Calculated properties

Crystal	Space group	Theory	Result
Cd3LiKO4	Cm	r2SCAN	m_h* along b 2.3 m_0; m*_h,∥c 3.4 m_0; effective hole mass m_h along the reciprocal axis a* 4.7 m_0
CdMg3Sb4	P2_1	r²SCAN+rVV10	bulk modulus B_0 44 GPa